{"formula": "ordered Cd₀.₂Zn₀.₈Te", "sg": "I-4", "xc": "DFT-HSE06", "calculated band gap [eV]": 2.06}
{"formula": "barium indium oxide Ba₃In₄O₉", "sg": "R32", "case": "(02-27) slab, terminated by Ba₂In₂O₄ (out of Ba₃In₄O₇) over O, from the bulk band edges", "xc": "DFT-r2SCAN", "surface ionization energy [eV]": 4.94}
{"formula": "intermetallic LaFe₅Al₇", "sg": "Imm2", "xc": "DFT-r2SCAN", "states at the Fermi level [per eV per atom]": 0.51}
{"formula": "ordered NiGe₁.₅Si₀.₅", "sg": "Aem2", "case": "P = 6 GPa", "xc": "MACE-MPA-0 (machine-learned potential)", "volume [Å³ per atom]": 14.1}